Calculated properties

Q: What does r²SCAN give for Bi2MgZrO6 (R3)?
A: The mass-specific isochoric heat capacity at 298 K is 0.324 J/g·K.

Task: estimate the HSE result for a vacancy of S next to a vacancy of S in zinc-blende ZnS (F-43m).
Answer: defect magnetic moment μ in the q = +4 state 0 Bohr magnetons, defect magnetic moment μ in the q = +2 state 0 Bohr magnetons, defect magnetic moment μ in the q = 0 state 0 Bohr magnetons and defect magnetic moment μ in the q = -2 state 0 Bohr magnetons

Q: What does HSE give for ScHfV2P2 (I4mm)?
A: The softest optical mode frequency at q = 0 (negative if unstable) is 152.3 1/cm.

Task: estimate the r2SCAN+rVV10 result for C15H15N5O3Zn (P-1).
Answer: hole effective mass along a direction 11° from [01−1] 14 m0 and effective hole mass along a direction tilted 16° from the normal to the b–c plane 26 m0

Q: What does r²SCAN give for the 119Sn Mössbauer spectrum of Ba2Pt2InSn3 (Cm)?
A: The average isomer shift relative to CaSnO3 or SnO2 is 2.01 mm/s.

Task: estimate the r2SCAN+rVV10 result for Na2EuMgSb2 (Pmc2_1).
Answer: m*_DOS (electrons) 0.60 m0, conduction-band effective DOS at room temperature 1.2e+19 cm^-3, splitting between the lowest CB and the next like-spin CB 0.28 eV, separation between Ec↑ and Ec↓ 0.20 eV, mh 3.3 m0 and mh* (DOS) 2.5 m0

Task: estimate the HSE result for negative charge carriers (e⁻) in Nd(OH)2Cl (P2_1/m).
Answer: Seebeck coefficient S at T = 900 K and doping concentration 1e+18 cm⁻³ -642 μV K⁻¹, Seebeck coefficient S at T = 900 K and doping concentration 1e+19 cm⁻³ -444 μV K⁻¹, Seebeck coefficient S at T = 900 K and doping concentration 1e+20 cm⁻³ -254 μV K⁻¹ and Seebeck coefficient S at T = 900 K and doping concentration 1e+21 cm⁻³ -106 μV K⁻¹

Task: estimate the r²SCAN result for Sr2MgIn3Sn4 (P-4m2).
Answer: interband contribution to ε2 at 0.5 eV 38, interband contribution to ε2 at 0.75 eV 20, interband contribution to ε2 at 1 eV 16, interband contribution to ε2 at 1.25 eV 15, interband contribution to ε2 at 1.5 eV 16 and interband contribution to ε2 at 2 eV 29

Q: What does r²SCAN give for Sr6La4Zn3Ru2O20 (P1)?
A: The hole effective mass along [100] is 0.67 m0 and the out-of-plane hole effective mass (⊥ ab) is 1.7 m0.

Q: What does r2SCAN+U give for CrTiSbO6 (P4_2nm) (at 600 K)?
A: The phonon frequency below which 50% of the heat is carried for a grain size of 100 nm is 115 1/cm and the phonon frequency below which 90% of the heat is carried for a grain size of 100 nm is 318 1/cm.

Q: What does r2SCAN+rVV10 shifted to the HSE06 gap give for Ca(PF6)2 (P-4m2)?
A: The static refractive index n(0) is 1.37, the ion-clamped dielectric constant is 1.89, the index of refraction at 589 nm is 1.38, the long-wavelength birefringence is 0.002, the Δn(589 nm) is 0.002 and the V-number is 140.

Task: estimate the r2SCAN shifted to the HSE06 gap with spin–orbit coupling result for Bi3OBr7 (P3m1).
Answer: computed energy difference ΔE (absorption onset minus band gap) 0.31 eV, direct absorption onset at α = 10 μm⁻¹ 2.66 eV, direct optical absorption coefficient α at λ = 589 nm 0.00 per μm and maximum theoretical PV efficiency for a 0.5-micrometer-thick absorber (direct absorption only) 11.0 %